Computed values

Formula	Space group	Method	Result
LaGa₂P₃	Imm2	r²SCAN+rVV10	conventional cell volume 270.2 Å³; number of atoms in the cell 12
In₂AlSb₃	Fmmm	DFT (PBEsol)	cell volume V (Z = 4) 626.1 Å³
Ca₂Ir₂Zn₂B	I4/mmm	DFT (r2SCAN)	unit-cell volume (14 atoms) 262.6 Å³
BaPdS₂	Cmcm	PET-OMat-S+D3(BJ) (machine-learned potential)	cell volume (Z = 4) 402.1 Å³
InGa₅P₅Sb	P3m1	DFT (PBEsol)	unit cell volume (12 atoms) 267.4 Å³
InGa₂AlS₆	R3	DFT (PBEsol)	unit cell volume (hexagonal axes) 559.7 Å³; number of formula units Z 3
WGa	I4/mmm	DFT (r2SCAN)	volume of the conventional unit cell (Z = 72) 2673 Å³
LiWO₃	Pm3̄m	PET-MAD-S 1.6 (machine-learned potential)	cell volume V (5 atoms) 57.70 Å³
B1 zinc telluride	-	DFT (PBEsol)	unit-cell volume (8 atoms) 181.4 Å³; volume per atom 22.68 Å³
Tl3HgBr5	I4/mcm	r²SCAN+rVV10	unit cell volume 1138 Å³; number of atoms in the cell 36; volume per atom 31.60 Å³
HfVNiSi₂	I4̄m2	SevenNet-l3i5 (machine-learned potential)	conventional cell volume 145.0 Å³; number of formula units Z 2; volume per atom 14.50 Å³
Sr2PbSn3Se9	C2	DFT (PBEsol)	cell volume V (30 atoms) 918.0 Å³
Ca₂Ni₄AgAs₃	P4̄m2	DFT (PBEsol)	cell volume V (10 atoms) 160.7 Å³; volume per atom 16.07 Å³
bismuth(III) oxybromide	Pnma	DFT (PBE)	unit cell volume 279.1 Å³; number of atoms in the cell 12
Fe₃Cd	Pm3̄n	DFT (r2SCAN)	conventional cell volume (Z = 2) 112.5 Å³; volume per atom 14.06 Å³
cinnabar-type HgSe	P3121	r²SCAN+rVV10	volume of the conventional unit cell (Z = 3) 156.7 Å³